Calculated properties

When I-4 Ni3P(100) on P-3m1 PtSe2(0001) is calculated with r2SCAN+rVV10, the work of separation is 1.30 J/m², the shortest distance across is 2.20 Å and the contact potential is -0.18 eV.
When an Ir(111)/Ga-terminated 211 MAX-type Ti$_{2}$GaC(0001) stack is calculated with r2SCAN+rVV10 (remark: this method failed its lab check), the work of separation is 4.25 J/m², the work of adhesion (at most twice the metal's surface energy) is 4.25 J/m² and the contact angle is 62 degrees.
We ran r2SCAN+rVV10 on rhombohedral CuAlO$_{2}$(01-12) on top of orthorhombic BaTiO$_{3}$(100) and found that its work of separation is 1.69 J/m², its shortest distance across is 1.91 Å and its interface dipole is 0.95 eV.
When Sr$_{2}$Ta$_{2}$O$_{7}$(010) on top of NaTlO$_{2}$(10-14) is calculated with r2SCAN+rVV10, the work of separation is 0.67 J/m², the shortest distance across is 2.53 Å and the interface dipole is 0.48 eV.
We ran r2SCAN+rVV10 on Mg$_{3}$Sb$_{2}$(0001) on top of YOF(01-12), fit 2 and found that its work of separation is 0.966 J/m², its shortest distance across is 2.00 Å and its interface dipole is -0.0254 eV.
We ran r2SCAN+rVV10 on P63/mmc Tc(0001) on Fddd Ag2SO4(001) (remark: this method failed a lab check: work of separation) and found that its work of separation is 1.82 J/m².
We ran r2SCAN+rVV10 on P-3m1 ZrSe2(0001) on I-42d AgGaS2(110) and found that its work of separation is 0.23 J/m², its shortest distance across is 3.29 Å and its interface dipole is 0.04 eV.
When TiN(100) on top of RbYS$_{2}$(10-14) is calculated with r2SCAN+rVV10 (remark: this method failed a lab check: work of separation), the work of separation is 0.716 J/m².
We ran r2SCAN+rVV10 on Y$_{2}$C(10-14) on top of WC(10-10) and found that its work of separation is 2.91 J/m², its shortest distance across is 1.45 Å and its contact potential is -2.59 eV.
We ran r2SCAN+rVV10 on cubic CdSe(110) on top of RbTbS$_{2}$(10-14) and found that its work of separation is 0.52 J/m², its shortest distance across is 2.58 Å and its interface dipole is 1.09 eV.
We ran r2SCAN+rVV10 on hexagonal Co(10-10) on top of Co$_{2}$MnGe(100) and found that its work of separation is 4.47 J/m², its shortest distance across is 2.15 Å and its contact potential is 0.54 eV.
We ran r2SCAN+rVV10 on P63/mmc BN(0001) on Pnma GdAlO3(110) and found that its work of separation is 0.405 J/m², its shortest distance across is 2.70 Å and its interface dipole is -0.301 eV.
We ran r2SCAN+rVV10 on I4/mcm Cr5B3(001) on Pm-3m TiIr3(100) and found that its work of separation is 6.97 J/m², its shortest distance across is 2.43 Å and its contact potential is -0.75 eV.
When monoclinic BiVO$_{4}$(010) on top of SnSb$_{2}$Te$_{4}$(0001) is calculated with r2SCAN+rVV10, the work of separation is 0.326 J/m², the shortest distance across is 3.09 Å and the interface dipole is 0.375 eV.
When In(101) on top of Ru$_{7}$B$_{3}$(10-10) is calculated with r2SCAN+rVV10, the work of separation is 2.98 J/m², the shortest distance across is 2.43 Å and the contact potential is -0.825 eV.
We ran r2SCAN+rVV10 on Fd-3m Bi2Ir2O7(100) on I-42d SiO2(100) (remark: this method failed a lab check: work of separation) and found that its work of separation is 0.61 J/m².
We ran r2SCAN+rVV10 on Ti$_{2}$AlC(0001) on top of hexagonal La(0001) and found that its work of separation is 2.67 J/m², its shortest distance across is 2.99 Å and its contact potential is 1.40 eV.
When Be(10-10) on top of ferroelectric orthorhombic ZrO$_{2}$(100) is calculated with r2SCAN+rVV10 (remark: this method failed a lab check: work of separation), the work of separation is 1.57 J/m².
We ran r2SCAN+rVV10 on I4/mmm OsAl2(001) on R-3m Ba3V2O8(01-12) and found that its work of separation is 1.13 J/m², its shortest distance across is 1.82 Å and its interface dipole is 1.28 eV.
We ran r2SCAN+rVV10 on LaH$_{2}$(111) on top of Ca(111) and found that its work of separation is 1.27 J/m², its shortest distance across is 2.31 Å and its contact potential is -0.452 eV.
We ran r2SCAN+rVV10 on a Ti(0001)/CrB-type VB(101) stack (remark: this method failed its lab check) and found that its work of separation is 4.87 J/m², its work of adhesion (at most twice the metal's surface energy) is 4.81 J/m² and its contact angle is 0 degrees.
We ran r2SCAN+rVV10 on MgB$_{2}$(10-11) on top of Ru(10-10), fit 3 and found that its work of separation is 4.14 J/m², its shortest distance across is 1.97 Å and its contact potential is -1.28 eV.
We ran r2SCAN+rVV10 on Hf$_{3}$AlN(001) on top of MgS(100) (remark: this method failed a lab check: work of separation) and found that its work of separation is 1.07 J/m².
We ran r2SCAN+rVV10 on cubic CdSe(110) on top of ZnTe(110) and found that its work of separation is 0.938 J/m² and its shortest distance across is 2.44 Å.